Simulation summary

triclinic MoRuPdO6 in P1 was studied in DFT (r2SCAN), where its cohesive energy E_c equals 5.06 eV atom⁻¹ and its electronic density of states at the Fermi level N(E_F) equals 0.212 per eV per atom.

Within DFT (r2SCAN), tetragonal GaCuSiSe4 in I-4 (for T = 600 K) is found to have a median phonon mean free path for heat conduction of 55 nm, a median v_g of heat-carrying phonons of 2.3 km s⁻¹ and a median lifetime of heat-carrying phonons of 22 ps.

Within DFT (r2SCAN), the (110) face of orthorhombic Ta2O5 (tantalum pentoxide) in Pmmn (O termination above TaO) is found to have an energy of filled surface states above the top of the valence band of 0.23 eV and a direction-averaged surface stress (tensile positive) of 4.1 N/m.

An aluminum monovacancy in cubic ordered Ga0.25Al0.75As in P-43m was studied in r2SCAN with HSE06 band edges (remark: further charges may be stable), where its E_ZPL (electron capture, initial charge 0) equals 1.28 eV, its structural relaxation energy after a defect of charge 0 captures an electron equals 0.18 eV, its avg. phonon energy (e⁻ capture at q = 0) equals 23 meV, its HR factor S, lower limit (e⁻ capture, charge state 0) equals 8.0, its classical CC-diagram barrier to nonradiative electron trapping by a defect of charge 0 equals 1.66 eV and its vertical emission energy for radiative electron capture by the 0 state equals 1.10 eV.

The (10-10) face of hexagonal Pr4NS3Cl3 in P6_3mc (S termination above 2 Cl) was studied in DFT (r2SCAN), where its surface energy equals 0.34 J m⁻².

The (103) face of tetragonal K2CaH4F8 in P4/nnc was studied in DFT (r2SCAN), where its surface energy equals 0.23 J m⁻².

Within HSE06 with spin–orbit coupling, CB electrons in kermesite (antimony oxysulfide) is found to have a Seebeck coefficient S at T = 900 K and doping concentration 1e+18 cm⁻³ of -632 μV/K, a Seebeck coefficient S at T = 900 K and doping concentration 1e+19 cm⁻³ of -434 μV/K, a Seebeck coefficient S at T = 900 K and doping concentration 1e+20 cm⁻³ of -236 μV/K and a Seebeck coefficient S at T = 900 K and doping concentration 1e+21 cm⁻³ of -41 μV/K.

Within DFT (r2SCAN), hexagonal Sc3N2S in P6_3/mmc is found to have a magnitude of the S quadrupole coupling constant of 5.92 MHz and a highest pure quadrupole resonance frequency of sulfur of 2.96 MHz.